| Formula | Symmetry | System | Functional | Remark | Result |
|---|---|---|---|---|---|
| Ga₂Al₂N₃As | Pmm2 | - | r²SCAN | - | lowest Γ-point phonon frequency excluding acoustic modes (imaginary reported as negative) 100.3 cm^-1 |
| TiCo5 | Cmmm | on the lattice of TiIr5 | GGA-PBEsol | doubtful | lowest Γ-point phonon frequency excluding acoustic modes (imaginary reported as negative) 67.69 cm^-1 |
| Zr₄Cd | I4/mmm | - | GGA-PBEsol | - | lowest Γ-point phonon frequency excluding acoustic modes (imaginary reported as negative) 70.04 cm^-1; basal-plane ρe-ph at 300 K 49.50 μΩ cm; c-axis electron-phonon resistivity at 300 K 76.20 μΩ cm; electron-phonon coupling strength λ 0.687; mean free path of electrons at 300 K 2.845 nm |
| KSbSe2 | R-3m | - | GGA-PBEsol | - | lowest Γ-point phonon frequency excluding acoustic modes (imaginary reported as negative) 69.39 cm^-1; direction-averaged lattice contribution to the thermal conductivity at 300 K 1.531 W/m-K; κ_lat ⊥ c at 300 K 1.709 W/m-K; lattice thermal conductivity parallel to c (300 K) 1.175 W/m-K; mean κ_lat of the monoisotopic crystal at T = 300 K 1.537 W/m-K |